Calculated properties

rSCAN run on BaFeSO6 (P312) (remark: another spin order may be lower) finished: total magnetic moment = 2.00 μB/formula unit
r²SCAN+D4 run on orthorhombic BiCl3 (bismuth chloride) (Pnnm, #58) finished: total magnetic moment = 0.00 μB/formula unit
DFT (r2SCAN) run on SrV3Si2 (Cmcm) finished: total magnetic moment = 0.00 μB/formula unit
DFT (PBEsol) run on beta-diniobium nitride finished: total magnetic moment = 0.00 μB/formula unit
DFT (r2SCAN) run on cubic Cd3Sm (Fm-3m, #225) (remark: 4f moments left out) finished: total magnetic moment = 0.00 μB/formula unit
DFT (r2SCAN) run on rhombohedral Mn7Ca6NaTe14 (R-3, #148) (remark: the magnetic order is undecided) finished: total magnetic moment = 34.00 μB/formula unit
DFT (r2SCAN) run on cubic Au7Mo (Fm-3m, #225) (remark: another spin order may be lower) finished: total magnetic moment = 4.01 μB/formula unit
LDA (VWN) run on hexagonal Ir3Fe (P6_3/mmc, #194) (remark: not the ground state) finished: total magnetic moment = 2.22 μB/formula unit
DFT (r2SCAN) run on YbCo5P3 (Pnma) finished: total magnetic moment = 2.68 μB/formula unit
hybrid DFT (HSE06) run on monoclinic Li12Nb2Sb2O17 (Cm, #8) finished: total magnetic moment = 0.00 μB/formula unit
DFT (r2SCAN) run on rhombohedral Mo2PbTl2O8 (R-3m, #166) finished: total magnetic moment = 0.00 μB/formula unit
DFT (r2SCAN) run on monoclinic ZrTeO4 (C2/c, #15) finished: total magnetic moment = 0.00 μB/formula unit
r²SCAN+rVV10 run on Pt2TeSe4 (P21/m) finished: total magnetic moment = 0.00 μB/formula unit
DFT (PBEsol) run on monoclinic Ga2AlMn6B6 (C2/m, #12) (remark: another spin order may be lower) finished: total magnetic moment = 2.23 μB/formula unit
DFT (r2SCAN) run on MgBe2Sc2Ti2O10 (P21/c) finished: total magnetic moment = 0.00 μB/formula unit
r²SCAN+rVV10 run on tetragonal Fe2CuTlSe4 (P4_122, #91) finished: total magnetic moment = 0.00 μB/formula unit
r²SCAN+rVV10 run on triclinic MnGe2F6 (P-1, #2) (remark: another spin order may be lower) finished: total magnetic moment = 5.00 μB/formula unit
r²SCAN+U run on rhombohedral CoSrF6 (R-3m, #166) finished: total magnetic moment = 0.00 μB/formula unit
DFT-LDA run on orthorhombic CrCl2 (chromium(II) chloride) (Cmc2_1, #36) (remark: not the ground state) finished: total magnetic moment = 4.00 μB/formula unit
r²SCAN+rVV10 run on orthorhombic Mn2BaO4 (Pbcm, #57) finished: total magnetic moment = 0.00 μB/formula unit
DFT (r2SCAN) run on monoclinic AlAsO4 (aluminum arsenate) (P2/c, #13) finished: total magnetic moment = 0.00 μB/formula unit
r²SCAN+rVV10 run on monoclinic ScLiBr4 (P2/c, #13) finished: total magnetic moment = 0.00 μB/formula unit
DFT (r2SCAN) run on monoclinic RhBa2Ge (P2_1/m, #11) finished: total magnetic moment = 0.00 μB/formula unit
r²SCAN+rVV10 run on Sc2Sn2O5 (P-1) finished: total magnetic moment = 0.00 μB/formula unit